DFT results

With r²SCAN, we obtain for a small electron polaron in Cu₂Se₄SiZn [Pmn2₁, No. 31] (remark: no self-trapped carrier was found) a trapping energy of 0.00 eV.
Calculations on Co₂NbZn [Fm3̄m, No. 225] with r2SCAN+SOC yield a Co orbital magnetic moment (spin quantization axis along c) of 0.049 μB and a Co orbital moment for magnetization along the a axis of 0.049 μB.